Crystal & Symmetry & Case & Method & Remark & Result \\
\hline
Cr$_{2}$LiB$_{6}$ & P6/mmm & - & r²SCAN & - & largest atom-resolved magnetic moment 1.88 μB; μ_0M_s 0.00 T; magnitude of the spin polarization at the Fermi level 0.00 %; energy by which FM order is favored over the best competing order -111 meV per magnetic atom \\
BaGeTeO$_{6}$ & P312 & Al$_\text{Ge}$ & DD-RSH-CAM & further charges may be stable & ε(0/−1) − E$_{v}$ 2.79 eV; E$_{c}$ − ε(0/−1) 4.26 eV \\
Sc$_{2}$NiBiO$_{6}$ & R3 & - & r2SCAN+U shifted to the HSE06 gap & - & calculated absorption threshold measured from the band-gap energy 0.14 eV; photon energy at which the direct absorption coefficient reaches 10 μm⁻¹ 1.24 eV; direct absorption coefficient at 589 nm 0.20 per μm; photovoltaic efficiency limit of a 0.5 μm film from direct optical transitions 15.8 % \\
CuTa & R$\bar{3}$m & - & HSE06 & - & calculated electronic band gap 0.00 eV \\
ordered Sr$_{0.5}$Ca$_{0.5}$SnO$_{3}$ & Pmc2$_{1}$ & at 600 K & r²SCAN & - & ω at 50% κ$_{ph}$ accumulation 70 1/cm; ω at 90% κ$_{ph}$ accumulation 316 1/cm \\
Zr3IrZnNiAl3 & P-6 & - & PBEsol & - & bulk modulus B 144 GPa \\
cadmium tetraphosphide & P2$_{1}$/c & self-trapped electron & r²SCAN & no self-trapped carrier was found & E$_{ST}$ 0.00 eV \\
F-43m AlSb(110) on I-42d CuInTe2(110), fit 2 & - & - & r2SCAN+rVV10 & this method missed its lab check & VBO (AlSb − CuInTe$_{2}$) -0.24 eV; CBO (AlSb − CuInTe$_{2}$) 0.72 eV \\
GaCuBeSe$_{3}$ & Cm & - & LDA & - & calculated E$_{g}$^dir 0.505 eV \\
Ga$_{2}$CuAgO$_{4}$ & P$\bar{6}$m2 & - & r²SCAN & - & Frohlich constant for electrons 0.832; electron polaron binding energy 55 meV; electron polaron effective mass 0.55 mₑ; hole–LO-phonon Fröhlich coupling α$_{h}$ 2.82; h⁺ polaron binding energy 199 meV; h⁺ polaron eff. mass 9.2 mₑ \\
K$_{2}$MgMo$_{2}$O$_{8}$·2H$_{2}$O & P$\bar{1}$ & - & r²SCAN & - & elastic stiffness C45 1.8 GPa; elastic stiffness C46 0.7 GPa; elastic stiffness C56 3.9 GPa \\
Rb$_{2}$SCl$_{4}$ & I4/mmm & - & r2SCAN+rVV10 & - & in-plane (ab) electron effective mass 0.63 mₑ; electron effective mass along the c axis 47 mₑ \\